Calculations on As2 Ni1 S4 (C2/m) with r2SCAN+rVV10 yield a magnetic moment of 0.00 μB/formula unit. Calculations on Ti3SiC2 (P63/mmc) with PBE0 yield a total spin moment of 0.00 μB per formula unit. With DFT (r2SCAN), we obtain for CaAu12Pb3Bi2 (Imm2) a net moment per formula unit of 0.00 μB. Calculations on Ag5 Ba2 La1 Se6 (C2/m) with r2SCAN+rVV10 yield a total magnetic moment of 0.00 μB/formula unit. Calculations on Ag2 Au1 Ti1 (Fmmm) with PBEsol+SOC (remark: another spin order may be lower) yield a magnetic moment per formula unit of 0.74 μB. Calculations on Al1 In1 P2 (Pmc2_1) with hybrid DFT (HSE06) yield a total spin moment of 0.00 μB per formula unit. Calculations on MnFePt2Ni4 (P-4m2) with DFT (r2SCAN) (remark: another spin order may be lower) yield a magnetic moment of 10.47 μB per formula unit. Calculations on double perovskite La2MgMnO6 with r2SCAN+U yield a magnetic moment per formula unit of 0.00 μB. With r2SCAN+rVV10, we obtain for Br3 Ce1 (Cmcm) a magnetic moment of 0.00 μB per formula unit. Calculations on Cu5 Er4 K3 Te10 (Pmn2_1) with r2SCAN+rVV10 (remark: 4f moments left out) yield a magnetic moment of 0.00 μB/formula unit. With WC, we obtain for CsCl-type CoSi (Pm-3m) a net moment of 0.48 μB/formula unit. With hybrid DFT (HSE06), we obtain for BaNiO3 (Pn-3) a net moment per formula unit of 0.00 μB. Calculations on Al2 Co1 Cu1 (P4/mmm) with DFT-PBE yield a total magnetic moment of 0.5 μB per formula unit. With r2SCAN+rVV10, we obtain for Na2MgTe2 (Ibam) a total magnetic moment of 0.00 μB per formula unit. Calculations on BaPd (Cmcm) with DFT (r2SCAN) yield a magnetic moment per formula unit of 0.00 μB. Calculations on Ga1 Mg1 S4 Tl1 (I-4) with r2SCAN+rVV10 yield a net magnetic moment of 0.00 μB/formula unit. Calculations on MnPtSe4 (C2/m) with rMGGAC (remark: other calculations of this phase find no net moment) yield a total magnetic moment of 3.05 μB per formula unit. Calculations on Fe2 Mn1 O4 (P3m1) with r2SCAN+U yield a total spin moment per formula unit of 0.00 μB. With DFT-PBEsol, we obtain for Cl2 Cr1 F4 La1 (I4/mmm) (remark: another spin order may be lower) a total magnetic moment of 3.00 μB per formula unit. Calculations on F6 Os1 Rb1 (R-3m) with r2SCAN+D3(BJ) (remark: other calculations of this phase find no net moment) yield a total magnetic moment per formula unit of 3.00 μB. With DFT (r2SCAN), we obtain for In1 Sr2 Zn2 (C2/c) a net magnetic moment of 0.00 μB/formula unit. Calculations on Co2 Ga3 Mn1 (P4/mmm) with hybrid DFT (HSE06) (remark: other calculations of this phase find no net moment) yield a net moment of 5.93 μB/formula unit. With DFT (r2SCAN), we obtain for Al2 Ni1 Pt5 (I4/mmm) (remark: another spin order may be lower) a magnetic moment per formula unit of 1.23 μB. With DFT (r2SCAN), we obtain for Cr1 O4 Pb2 (P4_2/mbc) a total spin moment of 2.00 μB per formula unit.